Computed values

Task: estimate the rVV10 result for Sc2GeS4 in R-3m.
Answer: unit cell volume (hexagonal axes) 489.5 Å³, number of atoms in the cell 21 and volume per atom 23.31 Å³

Q: What does PBE+U give for Zn2MnO4 in P4122?
A: The unit cell volume (28 atoms) is 303.8 Å³ and the volume per atom is 10.85 Å³.

Task: estimate the r²SCANh result for Ga₂₄ZrGe₅O₄₈ in P2/m.
Answer: unit cell volume (78 atoms) 850.2 Å³

Q: What does DFT (LDA) give for the Nb-Cu-Al compound Nb₃Cu₂Al in P4/mmm?
A: The unit cell volume (6 atoms) is 88.20 Å³.

Q: What does rev-vdW-DF2 give for Pt₅SSe₆Te₃ in P3m1?
A: The unit cell volume is 322.6 Å³ and the number of formula units Z is 1.

Task: estimate the PET-MAD-S 1.6+D3(BJ) (machine-learned potential) result for potassium silver telluride (KAg₃Te₂) in C2/m.
Answer: unit cell volume 645.5 Å³, number of atoms in the cell 24 and volume per atom 26.90 Å³

Q: What does DFT-r2SCAN give for lead zirconium oxide (PbZrO₃) in P2₁/c?
A: The unit cell volume is 307.8 Å³ and the number of formula units Z is 4.

Q: What does DFT-r2SCAN give for CoS in P63/mmc?
A: The unit cell volume (12 atoms) is 175.4 Å³ and the volume per atom is 14.62 Å³.